Zr2TcOs in P4/mmm; r2SCAN meta-GGA; calculated E$_g$ 0.0 eV
La$_3$Pt$_2$Si in Cmcm; r2SCAN meta-GGA; theoretical density 8.94 g cm⁻³; energy relative to competing phases 36 meV/atom; cohesive energy 5.72 eV atom⁻¹; total density of states (TDOS) at E$_F$ 0.63 per eV per atom
Ir2Ga2Ge in Pbcn; r²SCAN+rVV10; atomic volume 15 Å³ per atom
InTiTaO$_6$ in P4$_2$; r2SCAN meta-GGA (remark: without LO-TO splitting); maximum zone-center phonon frequency (no LO-TO splitting) 837 cm⁻¹
Ni$_3$Tl$_2$S$_2$ in R$\bar{3}$m; DFT (PBE); theoretical density 8.60 g cm⁻³; energy relative to competing phases 7 meV/atom; cohesive energy 3.76 eV atom⁻¹; total density of states (TDOS) at E$_F$ 0.71 per eV per atom
Hg$_2$ZnS$_3$ in P3m1; DFT-LDA; heat of formation -0.5 eV atom⁻¹
AlLuO$_3$ in P3m1; MS2; directional harmonic mean hole mass ⟨1/m$_h$*⟩⁻¹ 1.259 m0
Al$_3$AsSe$_3$ in Cm; r²SCAN+rVV10; heat of formation -0.9 eV atom⁻¹
Ti$_4$Tc in Cmcm; r²SCAN with the coupling to phonons; linear specific heat coefficient at the r2SCAN level 19.85 mJ/(mol K²)
bcc tungsten, +2% (111) biaxial strain; DFT (PBEsol); 300 K lattice-scattering resistivity in the basal plane 5.873 micro-ohm cm; phonon-limited electrical resistivity ρ$_c$ at 300 K 5.563 micro-ohm cm; λ$_{ep}$ 0.309; electron mean free path λ (300 K) 16.05 nm [experiment: unstrained W (Im-3m): resistivity = 5.3 μΩ cm, resistivity = 5.5 μΩ cm (293 K), electron–phonon coupling constant = 0.28 (bulk value)]
ScGaAl$_2$N$_4$ in P4mm; DFT (PBE); calculated lowest direct bandgap 0.727 eV
potassium auride in Pnma; DFT (PBE); theoretical density 5.78 g cm⁻³; energy relative to competing phases -27 meV/atom; cohesive energy 2.28 eV atom⁻¹